DFT results

trigonal B2 Rh2 V1 (space group P3$_1$)
functional: r2SCAN
remark: the magnetic order is undecided
site magnetic moment (max.): 0.63 μ_B
saturation magnetic polarisation J$_s$: 0.00 T
magnitude of the spin polarisation P at the Fermi energy: 0.0 %
energy advantage of parallel spin alignment over the best alternative arrangement: -4 meV per magnetic atom

tetragonal Al2 Cr1 O4 (space group I4$_1$/amd)
functional: r²SCAN+U
site magnetic moment (max.): 3.05 μ_B
saturation magnetic polarisation J$_s$: 0.00 T
energy advantage of parallel spin alignment over the best alternative arrangement: -33 meV per magnetic atom